Simulation summary

Calculations on InNbO4 (P2/c) with derived from HSE06, and from the study of self-trapping (r2SCAN, with the carrier's self-interaction removed), with any spin-orbit correction yield a computed band gap (including any spin-orbit correction) minus the self-trapped electron level depth of 4.03 eV.
With r2SCAN+rVV10, we obtain for CH₅ClNO₃PZn (P2₁/c, monoclinic) an exfoliation energy of 25.5 meV/Å², an exfoliation energy of 35 meV per atom, an interlayer binding energy without relaxation of the isolated layer of 31.2 meV/Å² and an ionisation energy of the monolayer of 7.10 eV.
With r2SCAN, we obtain for NaLiPdSe₂ (Cmc2₁, orthorhombic) a 4d orbital population per Pd atom (occupied states) of 9.0, a centre of gravity of the occupied Pd 4d states with respect to the top of the valence band of -2.59 eV, a 4p orbital population per Se atom (occupied states) of 4.8 and a centre of gravity of the occupied Se 4p states with respect to the top of the valence band of -2.60 eV.
Calculations on LiInSn₂Br₆ (R3, rhombohedral) with r2SCAN+rVV10 shifted to the HSE06 gap yield a refractive index extrapolated to infinite wavelength of 2.27, a clamped-ion dielectric permittivity ε(∞) of 5.16, a refractive index n (λ = 589 nm) of 2.48, an optical birefringence (λ → ∞) of 0.024, an optical birefringence at 589 nm of 0.060 and a lowest photon energy with direct absorption coefficient α_dir ≥ 1 μm⁻¹ of 2.47 eV.
With r2SCAN, we obtain for Hf₅NbRu₄ (P4/mmm, tetragonal) a 5d orbital population per Hf atom (occupied states) of 2.9, an occupied Hf 5d band centre relative to EF of -2.69 eV, a 4d orbital population per Nb atom (occupied states) of 4.3, an occupied Nb 4d band centre relative to EF of -1.59 eV, a 4d orbital population per Ru atom (occupied states) of 7.4 and an occupied Ru 4d band centre relative to EF of -2.78 eV.
With r2SCAN, we obtain for the amorphous ZrO₂–Ru₃Be interface (remark: a learned potential made the glass) a work function of the separated electrode of 4.445 eV and an unrelaxed W_sep of 2.422 J m⁻².
With r2SCAN+U, we obtain for rosiaite-type MnSb₂O₆ a constant-volume specific heat (Cv, 298 K) of 0.418 J g⁻¹ K⁻¹.
With r2SCAN+rVV10, we obtain for C₉H₁₈CoN₃OS₂ (P1̄, triclinic) an average QTAIM charge of N of -0.67 e, an average QTAIM charge of H of 0.04 e, an average QTAIM charge of Co of 0.97 e, an average QTAIM charge of C of 0.18 e, an average QTAIM charge of O of -0.48 e and an average QTAIM charge of S of -0.43 e.
With GAM, we obtain for Pd2Cu13 (P-1) (remark: doubtful: it includes the strain energy of another functional's geometry) a ΔEf of 0.0 eV per atom.
With r2SCAN+D3(BJ)-ATM+SOC, we obtain for a (112̄0) slab of V₄GeSiN₂ (P6̄m2, hexagonal) (5.9 Å thick) a work function of 4.3 eV.
With r2SCAN, we obtain for NbCo2P (Pnma) a Co–P nearest-neighbor distance of 2.21 Å and a Nb–P nearest-neighbor distance of 2.47 Å.
With r2SCAN+rVV10, we obtain for a (114) slab of CsFeTe₂ (I4̄m2, tetragonal) (remark: may be polar) a specific surface energy of 0.4 J m⁻².
Calculations on Y₃MoO₆ (R3̄, rhombohedral) (at T = 600 K) with r2SCAN+U yield a phonon frequency below which 50% of the heat is carried for a grain size of 100 nm of 84 cm⁻¹ and a phonon frequency below which 90% of the heat is carried for a grain size of 100 nm of 201 cm⁻¹.
With r2SCAN+rVV10 and r2SCAN, we obtain for (UO2)2(C2O4)(OH)2·2H2O (P-1) a Fröhlich α (holes) of 5.46, a stabilisation energy of the hole polaron of 364 meV and an effective LO phonon energy ħω_LO of 61 meV.
With r2SCAN, we obtain for Ce2OsN3 (Immm) an imaginary dielectric function ε2 (interband only) at 3 eV of 7.1 and an imaginary dielectric function ε2 (interband only) at 5 eV of 6.5.
Calculations on a (010) slab of CuMnBiSe₃ (P2₁/m, monoclinic) (7.9 Å thick) with HSE06 (remark: not the ground state) yield a magnetization M of 0.8 Bohr magnetons per atom.
Calculations on Sr₂IrC (Immm, orthorhombic) with r2SCAN+rVV10 yield an average QTAIM charge of Sr of 1.07 e, an average QTAIM charge of Ir of -0.86 e and an average QTAIM charge of C of -1.28 e.
Calculations on MgPdAuZn (F4̄3m, cubic) with r2SCAN yield a bulk modulus K of 122 GPa.
With r2SCAN with HSE06 band edges, we obtain for Si-site As (As_Si) in BaSi₇P₁₀ (P1, triclinic) (1a position with (x, y, z) = (0.41, 0.3, 0.74)) a (+/0) CTL above the VBM of 1.13 eV and a donor ionization energy (+/0) of 0.25 eV.
With r2SCAN, we obtain for YTi₂Rh₄Al (R3̄m, rhombohedral) an EFG Vzz (Al) of -1.29 ×10²¹ V/m², an EFG asymmetry parameter η at the Al site of 0.00, a magnitude of e²qQ/h at the Al site of 4.58 MHz and a highest Al NQR frequency of 1.37 MHz.
With PET-MAD-S 1.6 (machine-learned potential), we obtain for V₄MoC₄ (I4/m, tetragonal) a frequency of the lowest Γ-point optical mode (negative values denote imaginary frequencies) of 87.53 cm⁻¹.
Calculations on AgAlGeSe₄ (I4̄, tetragonal) with HSE06 yield a ΔEf of -0.6 eV per atom.
Calculations on Hf₄VIr₃ (I4/mmm, tetragonal) with r2SCAN + SOC yield an anisotropy constant K of 0.47 MJ/m³, an anisotropy energy E_ani of 0.40 meV per magnetic atom and a spin magnetization of 0.07 T.
With HSE06, we obtain for ZrV2WN2 (P21/m) (remark: doubtful: it includes the strain energy of another functional's geometry) a relative energy vs. P4mm ordering of -100.0 meV per atom.